crystal, symmetry, case, method, result
H3SBr, R3m, -1.5% uniaxial strain along [1-100], optB88-vdW, lowest optical phonon at the zone centre (negative if imaginary) 123.5 cm⁻¹
Y6GeSi2S3, "C2/m, monoclinic", -, r2SCAN, elastic constant (C46) -14.5 GPa
CaLa2Ta2N6, "I4/mmm, tetragonal", -, r2SCAN, electron-phonon coupling λ with 0.05 electrons per atom in r2SCAN 0.30; logarithmic mean energy of the phonons that couple with 0.05 electrons per atom in r2SCAN 25.1 meV; superconducting temperature by anisotropic theory with 0.05 electrons per atom in r2SCAN 0.1 K; superconducting temperature with 0.05 electrons per atom in r2SCAN 0.1 K
MgHfPb2O6, "F-43m, cubic", -, HSE06+BSE, median energy of the optical transitions 5.893 eV